Calculated properties

## Fe7Pt6 (space group R-3m), (0001) surface
r2SCAN results
surface energy γ: 1.98 J m⁻²

## Al8Rh2Fe(001) slab (space group Immm, orthorhombic), film thickness 10.7 Å
HSE06 results
remark: not the ground state; doubtful: it includes the strain energy of another functional's geometry
surface energy γ: 1.82 J m⁻²